Task: estimate the r²SCAN+rVV10 result for Be3PoTe2 [Imm2].
Answer: phonon thermal conductivity κ_ph in the direction where it is highest, from the Boltzmann equation with r2SCAN at 300 K 45.00 W/m·K

Task: estimate the r²SCAN+rVV10 result for WOI2Br [P4_2/mnm] (temperature: 300).
Answer: phonon thermal conductivity κ_ph in the direction where it is highest, from the Boltzmann equation with r2SCAN at 300 K 19.62 W/m·K, isotopically pure average lattice thermal conductivity at 300 K (r2SCAN, BTE) 6.99 W/m·K, 4ph scattering rate Γ_4ph normalised by the total rate for heat-carrying modes at 300 K (BTE with r2SCAN force constants) 6.0 %, r2SCAN BTE mean free path Λ_50 at 50% thermal conductivity accumulation at 300 K 35.1 nm, κ_ph,a (300 K, r2SCAN BTE) 0.49 W/m·K and κ_L along b at 300 K (r2SCAN, phonon BTE) 0.49 W/m·K

Q: What does r2SCAN give for trirutile-type magnesium tantalate?
A: The phonon thermal conductivity κ_ph in the direction where it is highest, from the Boltzmann equation with r2SCAN at 300 K is 7.05 W/m·K.

Task: estimate the r²SCAN+rVV10 result for ordered Ga0.5Al0.5Sb [R3m].
Answer: phonon thermal conductivity κ_ph in the direction where it is highest, from the Boltzmann equation with r2SCAN at 300 K 41.33 W/m·K

Task: estimate the r2SCAN result for Pt2Tm5Te2 [Cmcm] (temperature: 300) (remark: without scattering by electrons; metallic, and in good metals electrons carry most of the heat; the lattice part leaves out scattering by electrons, so may be too high).
Answer: phonon thermal conductivity κ_ph in the direction where it is highest, from the Boltzmann equation with r2SCAN at 300 K 1.41 W/m·K, isotopically pure average lattice thermal conductivity at 300 K (r2SCAN, BTE) 1.05 W/m·K, κ_ph,a (300 K, r2SCAN BTE) 1.41 W/m·K, κ_L along b at 300 K (r2SCAN, phonon BTE) 0.98 W/m·K and κ_L,c(300 K) from DFT (r2SCAN) + phonon BTE 0.76 W/m·K

Q: What does r2SCAN give for HfRb4O4 [P-1] (temperature: 300)?
A: The phonon thermal conductivity κ_ph in the direction where it is highest, from the Boltzmann equation with r2SCAN at 300 K is 0.97 W/m·K, the isotopically pure average lattice thermal conductivity at 300 K (r2SCAN, BTE) is 0.84 W/m·K, the 4ph scattering rate Γ_4ph normalised by the total rate for heat-carrying modes at 300 K (BTE with r2SCAN force constants) is 16.9 %, the r2SCAN BTE mean free path Λ_50 at 50% thermal conductivity accumulation at 300 K is 11.1 nm, the κ_ph,a (300 K, r2SCAN BTE) is 0.88 W/m·K and the κ_L along b at 300 K (r2SCAN, phonon BTE) is 0.78 W/m·K.

Task: estimate the r2SCAN result for MgCu5Ge2O8 [C2/m] (temperature: 300) (remark: without scattering by spins).
Answer: phonon thermal conductivity κ_ph in the direction where it is highest, from the Boltzmann equation with r2SCAN at 300 K 24.26 W/m·K and isotopically pure average lattice thermal conductivity at 300 K (r2SCAN, BTE) 19.93 W/m·K

Q: What does r2SCAN give for AlCsS2 [C2/c] (temperature: 300)?
A: The phonon thermal conductivity κ_ph in the direction where it is highest, from the Boltzmann equation with r2SCAN at 300 K is 1.98 W/m·K, the isotopically pure average lattice thermal conductivity at 300 K (r2SCAN, BTE) is 1.58 W/m·K, the 4ph scattering rate Γ_4ph normalised by the total rate for heat-carrying modes at 300 K (BTE with r2SCAN force constants) is 11.0 %, the r2SCAN BTE mean free path Λ_50 at 50% thermal conductivity accumulation at 300 K is 33.0 nm, the κ_ph,a (300 K, r2SCAN BTE) is 1.98 W/m·K and the κ_L along b at 300 K (r2SCAN, phonon BTE) is 1.98 W/m·K.

Q: What does r2SCAN give for Al4CdAs4S [R3m]?
A: The phonon thermal conductivity κ_ph in the direction where it is highest, from the Boltzmann equation with r2SCAN at 300 K is 25.34 W/m·K and the κ_L(isotopically pure)/κ_L(natural) − 1 (r2SCAN, 300 K) is 1.2 %.

Task: estimate the r²SCAN+rVV10 result for W2TiO8 [C2/m].
Answer: phonon thermal conductivity κ_ph in the direction where it is highest, from the Boltzmann equation with r2SCAN at 300 K 5.17 W/m·K

Q: What does r²SCAN+rVV10 give for chalcopyrite magnesium silicon arsenide [I-42d]?
A: The phonon thermal conductivity κ_ph in the direction where it is highest, from the Boltzmann equation with r2SCAN at 300 K is 19.81 W/m·K and the gain in phonon thermal conductivity at 300 K on removing isotope scattering (r2SCAN with a dispersion correction) is 1.13 %.

Task: estimate the r2SCAN result for BeZnS2 [P-4m2] (temperature: 300, grain: 20).
Answer: phonon thermal conductivity κ_ph in the direction where it is highest, from the Boltzmann equation with r2SCAN at 300 K 25.10 W/m·K, isotopically pure average lattice thermal conductivity at 300 K (r2SCAN, BTE) 23.33 W/m·K, 4ph scattering rate Γ_4ph normalised by the total rate for heat-carrying modes at 300 K (BTE with r2SCAN force constants) 7.2 %, r2SCAN BTE mean free path Λ_50 at 50% thermal conductivity accumulation at 300 K 236.4 nm, κ_ph,a (300 K, r2SCAN BTE) 25.10 W/m·K and κ_L along b at 300 K (r2SCAN, phonon BTE) 25.10 W/m·K